DFT results

| formula | space group | functional | result |
|---|---|---|---|
| BaAuZnGe₂ | I4̄m2 | r²SCAN | plasma energy 4.74 eV; √⟨v_F²⟩ 8.09 ×10⁵ m/s; product of electrical resistivity ρ and carrier mean free path λ 18.5 ×10⁻¹⁶ Ω m²; smallest principal plasma frequency 4.51 eV; largest principal plasma frequency 4.85 eV; product of resistivity and electron mean free path along the most favourable axis 17.7 ×10⁻¹⁶ Ω m² |
| Ni₂RhGe | P4/mmm | r²SCAN | plasma energy 3.06 eV; √⟨v_F²⟩ 2.91 ×10⁵ m/s; product of electrical resistivity ρ and carrier mean free path λ 16.4 ×10⁻¹⁶ Ω m²; smallest principal plasma frequency 2.76 eV; largest principal plasma frequency 3.20 eV; product of resistivity and electron mean free path along the most favourable axis 15.5 ×10⁻¹⁶ Ω m² |
| LaMg₂N₂ | P3̄m1 | r²SCAN | plasma energy 4.04 eV; √⟨v_F²⟩ 5.92 ×10⁵ m/s; product of electrical resistivity ρ and carrier mean free path λ 18.1 ×10⁻¹⁶ Ω m²; smallest principal plasma frequency 0.45 eV; largest principal plasma frequency 4.94 eV; product of resistivity and electron mean free path along the most favourable axis 12.1 ×10⁻¹⁶ Ω m² |
| Pt3GaB | P21/m | r²SCAN | plasma energy 4.60 eV; √⟨v_F²⟩ 7.06 ×10⁵ m/s; product of electrical resistivity ρ and carrier mean free path λ 17.5 ×10⁻¹⁶ Ω m²; smallest principal plasma frequency 3.36 eV; largest principal plasma frequency 5.12 eV; product of resistivity and electron mean free path along the most favourable axis 14.3 ×10⁻¹⁶ Ω m² |
| BaZn4Sn3 | P4/mmm | r²SCAN | plasma energy 4.06 eV; √⟨v_F²⟩ 7.17 ×10⁵ m/s; product of electrical resistivity ρ and carrier mean free path λ 22.7 ×10⁻¹⁶ Ω m²; smallest principal plasma frequency 3.25 eV; largest principal plasma frequency 4.41 eV; product of resistivity and electron mean free path along the most favourable axis 20.1 ×10⁻¹⁶ Ω m² |
| Mg₂Au₃ | Fdd2 | r²SCAN | plasma energy 5.57 eV; √⟨v_F²⟩ 8.95 ×10⁵ m/s; product of electrical resistivity ρ and carrier mean free path λ 15.0 ×10⁻¹⁶ Ω m²; smallest principal plasma frequency 5.45 eV; largest principal plasma frequency 5.67 eV; product of resistivity and electron mean free path along the most favourable axis 14.4 ×10⁻¹⁶ Ω m² |
| GdRu2P2 | I4/mmm | r²SCAN | plasma energy 3.58 eV; √⟨v_F²⟩ 5.13 ×10⁵ m/s; product of electrical resistivity ρ and carrier mean free path λ 21.2 ×10⁻¹⁶ Ω m²; smallest principal plasma frequency 3.31 eV; largest principal plasma frequency 4.08 eV; product of resistivity and electron mean free path along the most favourable axis 17.2 ×10⁻¹⁶ Ω m² |
| Ca2Ni3CuGa4 | P-4m2 | r²SCAN | plasma energy 4.90 eV; √⟨v_F²⟩ 5.47 ×10⁵ m/s; product of electrical resistivity ρ and carrier mean free path λ 11.8 ×10⁻¹⁶ Ω m²; smallest principal plasma frequency 3.88 eV; largest principal plasma frequency 5.34 eV; product of resistivity and electron mean free path along the most favourable axis 9.81 ×10⁻¹⁶ Ω m² |
| VIrAl2 | P4/mmm | r²SCAN | plasma energy 2.77 eV; √⟨v_F²⟩ 2.44 ×10⁵ m/s; product of electrical resistivity ρ and carrier mean free path λ 18.6 ×10⁻¹⁶ Ω m²; smallest principal plasma frequency 2.09 eV; largest principal plasma frequency 3.05 eV; product of resistivity and electron mean free path along the most favourable axis 14.3 ×10⁻¹⁶ Ω m² |
| Hf2TiIn3 | Cmmm | r²SCAN | plasma energy 3.81 eV; √⟨v_F²⟩ 4.77 ×10⁵ m/s; product of electrical resistivity ρ and carrier mean free path λ 17.1 ×10⁻¹⁶ Ω m²; smallest principal plasma frequency 2.70 eV; largest principal plasma frequency 4.43 eV; product of resistivity and electron mean free path along the most favourable axis 12.5 ×10⁻¹⁶ Ω m² |
| MgHf4Zn | P4/mmm | r²SCAN | plasma energy 3.52 eV; √⟨v_F²⟩ 3.65 ×10⁵ m/s; product of electrical resistivity ρ and carrier mean free path λ 15.5 ×10⁻¹⁶ Ω m²; smallest principal plasma frequency 2.66 eV; largest principal plasma frequency 3.88 eV; product of resistivity and electron mean free path along the most favourable axis 12.8 ×10⁻¹⁶ Ω m² |
| La₄Ag₃Ga₂ | P3̄m1 | r²SCAN | plasma energy 2.54 eV; √⟨v_F²⟩ 2.50 ×10⁵ m/s; product of electrical resistivity ρ and carrier mean free path λ 21.1 ×10⁻¹⁶ Ω m²; smallest principal plasma frequency 2.31 eV; largest principal plasma frequency 2.65 eV; product of resistivity and electron mean free path along the most favourable axis 19.1 ×10⁻¹⁶ Ω m² |
| ordered ZnGa₁.₅Al₃.₅ | P2/m | r²SCAN | plasma energy 8.20 eV; √⟨v_F²⟩ 11.2 ×10⁵ m/s; product of electrical resistivity ρ and carrier mean free path λ 8.77 ×10⁻¹⁶ Ω m²; smallest principal plasma frequency 7.59 eV; largest principal plasma frequency 8.54 eV; product of resistivity and electron mean free path along the most favourable axis 8.14 ×10⁻¹⁶ Ω m² |
| Y3Fe7Cu2 | R-3m | r²SCAN | plasma energy 3.14 eV; √⟨v_F²⟩ 2.87 ×10⁵ m/s; product of electrical resistivity ρ and carrier mean free path λ 18.5 ×10⁻¹⁶ Ω m²; smallest principal plasma frequency 2.97 eV; largest principal plasma frequency 3.46 eV; product of resistivity and electron mean free path along the most favourable axis 16.7 ×10⁻¹⁶ Ω m² |
| RuRh5Pd2 | I4/mmm | r²SCAN | plasma energy 6.26 eV; √⟨v_F²⟩ 4.11 ×10⁵ m/s; product of electrical resistivity ρ and carrier mean free path λ 5.62 ×10⁻¹⁶ Ω m²; smallest principal plasma frequency 5.39 eV; largest principal plasma frequency 6.65 eV; product of resistivity and electron mean free path along the most favourable axis 5.00 ×10⁻¹⁶ Ω m² |
| Cu3SeCl2 | Cc | r²SCAN | plasma energy 1.94 eV; √⟨v_F²⟩ 2.16 ×10⁵ m/s; product of electrical resistivity ρ and carrier mean free path λ 30.0 ×10⁻¹⁶ Ω m²; smallest principal plasma frequency 1.67 eV; largest principal plasma frequency 2.29 eV; product of resistivity and electron mean free path along the most favourable axis 21.4 ×10⁻¹⁶ Ω m² |
| La₂MgAl₂ | P4/mbm | r²SCAN | plasma energy 2.64 eV; √⟨v_F²⟩ 2.80 ×10⁵ m/s; product of electrical resistivity ρ and carrier mean free path λ 21.6 ×10⁻¹⁶ Ω m²; smallest principal plasma frequency 2.15 eV; largest principal plasma frequency 2.85 eV; product of resistivity and electron mean free path along the most favourable axis 18.5 ×10⁻¹⁶ Ω m² |
| Mg₂Ir₆B | Fm3̄m | r²SCAN | plasma energy 4.56 eV; √⟨v_F²⟩ 3.97 ×10⁵ m/s; product of electrical resistivity ρ and carrier mean free path λ 10.2 ×10⁻¹⁶ Ω m² |
| YMo₂Al₄ | I4/mmm | r²SCAN | plasma energy 3.53 eV; √⟨v_F²⟩ 4.34 ×10⁵ m/s; product of electrical resistivity ρ and carrier mean free path λ 18.2 ×10⁻¹⁶ Ω m²; smallest principal plasma frequency 3.32 eV; largest principal plasma frequency 3.63 eV; product of resistivity and electron mean free path along the most favourable axis 16.3 ×10⁻¹⁶ Ω m² |
| CaPt₄Ge₁₂ | Im3̄ | r²SCAN | plasma energy 3.49 eV; √⟨v_F²⟩ 4.30 ×10⁵ m/s; product of electrical resistivity ρ and carrier mean free path λ 19.3 ×10⁻¹⁶ Ω m² |
| CsMg₄Pb₂ | R3̄m | r²SCAN | plasma energy 2.69 eV; √⟨v_F²⟩ 5.35 ×10⁵ m/s; product of electrical resistivity ρ and carrier mean free path λ 39.7 ×10⁻¹⁶ Ω m²; smallest principal plasma frequency 0.70 eV; largest principal plasma frequency 3.26 eV; product of resistivity and electron mean free path along the most favourable axis 27.5 ×10⁻¹⁶ Ω m² |
| ScMg5Au6 | Immm | r²SCAN | plasma energy 6.08 eV; √⟨v_F²⟩ 8.55 ×10⁵ m/s; product of electrical resistivity ρ and carrier mean free path λ 12.2 ×10⁻¹⁶ Ω m²; smallest principal plasma frequency 5.53 eV; largest principal plasma frequency 6.50 eV; product of resistivity and electron mean free path along the most favourable axis 11.0 ×10⁻¹⁶ Ω m² |
| Ti2Zn3Ga | Pmm2 | r²SCAN | plasma energy 3.07 eV; √⟨v_F²⟩ 3.13 ×10⁵ m/s; product of electrical resistivity ρ and carrier mean free path λ 17.1 ×10⁻¹⁶ Ω m²; smallest principal plasma frequency 2.31 eV; largest principal plasma frequency 4.10 eV; product of resistivity and electron mean free path along the most favourable axis 10.3 ×10⁻¹⁶ Ω m² |
| ScFe₆Ge₆ | P6/mmm | r²SCAN | plasma energy 2.27 eV; √⟨v_F²⟩ 2.53 ×10⁵ m/s; product of electrical resistivity ρ and carrier mean free path λ 25.8 ×10⁻¹⁶ Ω m²; smallest principal plasma frequency 2.16 eV; largest principal plasma frequency 2.47 eV; product of resistivity and electron mean free path along the most favourable axis 23.6 ×10⁻¹⁶ Ω m² |